r²SCAN run on Li4ZnGa2 (Cmcm) finished: conventional cell volume (Z = 4) = 411.6 Å³
GGA-PBE run on LiMnO2 (No. 160) (remark: not the ground state) finished: unit cell volume (hexagonal axes) = 116.1 Å³, number of formula units Z = 3
r2SCAN+U run on Cu2CoTeO6 (No. 24) finished: unit cell volume = 879.2 Å³, number of formula units Z = 8
HSE run on HfIr2In (No. 139) finished: cell volume = 134.2 Å³, number of formula units Z = 2
HSE run on Sc3Ru2Ir (No. 123) finished: volume of the unit cell = 97.48 Å³, number of atoms in the cell = 6, volume per atom = 16.25 Å³
PBE+U run on Ba2ReCrO6 (I4/mmm) finished: volume of the unit cell = 264.2 Å³, number of formula units Z = 2
r²SCAN run on Ca(ClO2)2 (No. 12) finished: unit-cell volume (Z = 2) = 207.1 Å³, volume per atom = 14.79 Å³
r2SCAN+rVV10 run on C20H6F12O12S4 (No. 2) finished: volume of the unit cell (54 atoms) = 608.6 Å³
r²SCAN run on VNi5 (No. 12) finished: unit cell volume = 128.4 Å³, number of atoms in the cell = 12, volume per atom = 10.70 Å³
r2SCAN+rVV10 run on Fr2CsSb (No. 225) finished: cell volume V = 785.0 Å³, number of formula units Z = 4, volume per atom = 49.06 Å³
rev-vdW-DF2 run on LiSnF3 (No. 186) finished: cell volume V (10 atoms) = 139.1 Å³
PET-MAD-S 1.6 (machine-learned potential) run on BaTa2Se2S4 (Cm) finished: unit cell volume = 501.6 Å³, number of formula units Z = 2
GGA-PBEsol run on AuIn4Sb (No. 166) finished: cell volume (hexagonal axes, Z = 3) = 481.6 Å³, volume per atom = 26.75 Å³
r2SCANh run on Ca7HgSi8Te8O48 (No. 149) finished: unit cell volume = 844.6 Å³, number of atoms in the cell = 72, volume per atom = 11.73 Å³
r2SCAN+rVV10 run on Y4SnSbN (No. 63) finished: cell volume V (Z = 4) = 689.1 Å³, volume per atom = 24.61 Å³
HISS run on Fe8Co4SiGe3 (P-43m) (remark: doubtful: the cell isn't fully relaxed) finished: volume of the unit cell = 196.3 Å³, number of formula units Z = 1, volume per atom = 12.27 Å³
PET-OMAD-S+D3(BJ) (machine-learned potential) run on CsMg2Zn2As3 (No. 47) finished: cell volume V (8 atoms) = 182.0 Å³, volume per atom = 22.74 Å³
r²SCAN run on Ac2(AsO3)(AsO4) (Pm) finished: volume of the conventional unit cell (Z = 1) = 163.1 Å³
r²SCAN run on TlBi2PuO8 (No. 12) finished: unit cell volume (24 atoms) = 382.1 Å³
GGA-PBEsol run on CdPbC4N4S4 (C2) finished: cell volume = 557.5 Å³, number of formula units Z = 2
GGA-PBEsol run on BaZrIrAl (No. 216) finished: unit cell volume = 319.9 Å³, number of atoms in the cell = 16
MACE-MPA-0 (machine-learned potential) run on Ti2CuAl (No. 139) finished: unit cell volume (Z = 2) = 123.0 Å³, volume per atom = 15.37 Å³
LDA run on KTlGe2H6 (No. 6) finished: cell volume V = 145.1 Å³, number of atoms in the cell = 10, volume per atom = 14.51 Å³
r2SCAN+rVV10 run on TiSe5 (Cmcm) finished: unit cell volume = 584.4 Å³, number of formula units Z = 4